Computed values

As4S3Te3 (C2/m); r2SCAN+rVV10; unit cell volume: 498.9 Å³; number of atoms in the cell: 20
InP (R-3m); DFT (PBEsol); unit cell volume (hexagonal axes, Z = 6): 305.9 Å³; volume per atom: 25.49 Å³
FrCsAgGaCl6 (F-43m); r2SCAN meta-GGA; unit cell volume: 1098 Å³; number of formula units Z: 4
RbCsSc2S4 (P-6m2); PET-MAD-S 1.6+D3(BJ) (machine-learned potential); unit cell volume: 197.2 Å³; number of formula units Z: 1
Sc2PAs (R-3m); r2SCAN meta-GGA; unit cell volume (hexagonal axes, 12 atoms): 236.5 Å³
PbZrO3 (P4mm); r2SCAN meta-GGA; unit cell volume (5 atoms): 73.22 Å³
CaCN2 (R-3m); r2SCAN meta-GGA; unit cell volume (hexagonal axes): 174.3 Å³; number of formula units Z: 3; volume per atom: 14.53 Å³
Pb3Ge5 (Pmm2); optB88-vdW; unit cell volume (Z = 1): 250.2 Å³
CrW3C2N2 (P3m1); DFT (PBEsol); unit cell volume: 77.05 Å³; number of formula units Z: 1
α-cristobalite SiO2; PBE+D3(BJ); unit cell volume (12 atoms): 166.8 Å³
Ba3Mn2RuO9 (C2/m); r2SCAN+U; unit cell volume: 407.1 Å³; number of atoms in the cell: 30
BaCo(SO4)2 (C2/m); r2SCAN+U; unit cell volume (24 atoms): 334.8 Å³; volume per atom: 13.95 Å³
δ-TaN; DFT (PBE); unit cell volume: 84.98 Å³; number of formula units Z: 4
Cs2BiSb2 (Fmmm); r2SCANh; unit cell volume (40 atoms): 2020 Å³; volume per atom: 50.49 Å³
Mg4AlIn3 (R-3m); PET-MAD-S 1.6 (machine-learned potential); unit cell volume (hexagonal axes): 522.1 Å³; number of formula units Z: 3
LaAuZn2Ge (I4mm); r2SCAN+SOC; unit cell volume (Z = 2): 200.9 Å³; volume per atom: 20.09 Å³